trimanganese silicide (space group P6_3/mmc, no. 194), up-up-down spin configuration by hybrid DFT (HSE06) (remark: doubtful: it includes the strain energy of another functional's geometry) -> ΔE vs. the calculation with initially parallel spins -133.7 meV per Mn atom
Se2S (space group C2, no. 5) by DFT (r2SCAN) (remark: signs depend on the cell's orientation) -> nonlinear optical coefficient d16 121 pm/V, nonlinear optical coefficient d22 -44.7 pm/V, nonlinear optical coefficient d23 27.7 pm/V, nonlinear optical coefficient d14 9.20 pm/V
Cs2CdTe2 (space group Ibam, no. 72) by SevenNet-0+D3(BJ) (machine-learned potential) -> arithmetic mean of the Voigt and Reuss shear moduli 6.02 GPa, E_Hill 15.67 GPa, Poisson's ratio from the Hill-averaged bulk and shear moduli 0.301, polycrystalline longitudinal elastic wave velocity vl 2.120 km/s, vt (polycrystal) 1.131 km/s, Debye temperature ΘD from the average sound velocity 106.0 K
Na3Cd2AsO6 (space group C2/m, no. 12), point defect Mg_Na, 4g site at (0, 0.34, 0), under growth conditions most favorable to the defect by r2SCAN with HSE06 band edges -> defect formation enthalpy with the Fermi energy at midgap -0.11 eV